We ran r2SCAN meta-GGA on tetragonal YMg4 (I4/m) and found that its real part ε1 of the complex permittivity for 633 nm light is -6.6 and its imaginary part of the dielectric function at 633 nm is 18.